Q: What does DFT (PBEsol) give for Au8 Li5 Sn3 in Pm-3m, no. 221?
A: The mass density is 12.22 g/cm^3 and the DOS(E_F) is 0.28 per eV per atom.

Q: What does DFT (PBEsol) give for TiNiSi in F-43m (+1.2% uniaxial strain along [001])?
A: The wavenumber of the lowest-lying optical phonon at the Brillouin zone centre (negative if imaginary) is 301.2 cm-1, the average lattice thermal conductivity at 300 K is 35.27 W m-1 K-1, the κ_lat ⊥ c at 300 K is 35.73 W m-1 K-1, the c-axis κ_lat at 300 K is 34.37 W m-1 K-1 and the directionally averaged lattice thermal conductivity at 300 K without isotope scattering is 40.26 W m-1 K-1.

Q: What does optB86b-vdW give for cristobalite-type PON in I212121, no. 24?
A: The magnetic moment per atom is 0.00 μB per atom.

Task: estimate the DD-r2SCANH with spin-orbit coupling result for Ba3 F2 N2 Sr1 in Cm, no. 8.
Answer: difference between the lowest direct and fundamental band gaps (E_dir − E_g) in DD-r2SCANH 0.01 eV